{"formula": "Fe7O24P6", "sg": "P-1, #2", "xc": "r²SCAN+U shifted to the HSE06 gap", "zero-frequency electronic refractive index": 1.89, "electronic dielectric constant": 3.58, "refractive index at 589 nm": 1.90, "long-wavelength birefringence": 0.075, "birefringence (λ = 589 nm)": 0.062, "lowest photon energy with direct absorption coefficient α_dir ≥ 1 μm⁻¹ [eV]": 1.56}
{"formula": "K4Mo2O6S2·3H2O(10-1)", "sg": "C2/c, #15", "case": "terminated by a half layer of O over a half layer of H, a half layer of O, O, H, a half layer of H, MoO, H, a half layer of O and K", "xc": "r2SCAN", "surface energy per unit area [J/m2]": 0.30}
{"formula": "wurtzite beryllium monoxide", "case": "boron at the beryllium position paired with fluorine at the oxygen position (B(Be)–F(O))", "xc": "HSE06", "remark": "B_Be–F_O can rearrange into a lower defect", "binding energy (positive if bound) for (B(Be)–F(O))[2+] formed from B(Be)[+] + F(O)[+] [eV]": -0.98, "binding energy (positive if bound) for (B(Be)–F(O))[+] formed from B(Be)[0] + F(O)[+] [eV]": 1.19, "binding energy (positive if bound) for (B(Be)–F(O))[0] formed from B(Be)[-] + F(O)[+] [eV]": 1.77, "binding energy (positive if bound) for (B(Be)–F(O))[-] formed from B(Be)[-] + F(O)[0] [eV]": 2.32, "binding energy (positive if bound) for (B(Be)–F(O))[2-] formed from B(Be)[-] + F(O)[-] [eV]": 2.00}
{"formula": "sodium hexafluorovanadate(III)", "sg": "Ia-3, #206", "xc": "HSE06", "calculated band-gap energy [eV]": 3.65}
{"formula": "Cl10La6Os", "sg": "P-1, #2", "xc": "r²SCAN+rVV10 shifted to the HSE06 gap", "calculated offset of the absorption onset above the band gap [eV]": 0.09, "lowest photon energy with direct absorption coefficient α_dir ≥ 10 μm⁻¹ [eV]": 0.85, "optical absorption coefficient for vertical transitions at a wavelength of 589 nm [per μm]": 15, "ideal solar cell efficiency η (thickness L = 0.5 μm, direct absorption) [%]": 18.4}
{"formula": "BrHPaSe", "sg": "R3m, #160", "xc": "r²SCAN+rVV10", "unscreened plasma energy of the conduction electrons [eV]": 0.69, "minimum unscreened plasma energy over polarizations [eV]": 0.36, "lowest plasmon energy [eV]": 11.65, "solar-weighted absorptance of an optically thick sample [%]": 79, "T_vis of a 10 nm film [%]": 84, "spectral width of the indefinite-permittivity range [eV]": 0.00}
{"formula": "ScCu6Ga6", "sg": "Immm", "xc": "r2SCAN", "absorptive part of the interband relative permittivity at 3 eV": 20, "absorptive part of the interband relative permittivity at 5 eV": 7.5}
{"formula": "C2H2Cl4", "sg": "P21/c", "xc": "LDA", "calculated band-gap energy [eV]": 4.96}
{"formula": "Br4Cl3Sc3Se", "sg": "P3m1, #156", "xc": "r²SCAN+rVV10", "E_above_hull [meV/atom]": 26, "E_coh [eV/atom]": 4.43, "crystal density [g/cm3]": 3.51}
{"formula": "pentahydroborite (CaB2O(OH)6·2H2O)", "case": "electrons", "xc": "r²SCAN+SOC", "S (900 K, doping 1e+18 cm⁻³) [μV/K]": -562, "S (900 K, doping 1e+19 cm⁻³) [μV/K]": -365, "S (900 K, doping 1e+20 cm⁻³) [μV/K]": -179}
{"formula": "B6BaEu6H2O26Si3", "sg": "P6mm, #183", "xc": "r2SCAN", "saturation magnetization [T]": 0.88}
{"formula": "cubic ScS(100)/cubic PtAl(100) junction", "xc": "r²SCAN+rVV10", "work of separation (WoS) [J/m2]": 1.50, "minimum distance across the interface d_min [Å]": 2.56, "Φ(ScS) − Φ(PtAl) [eV]": -1.73}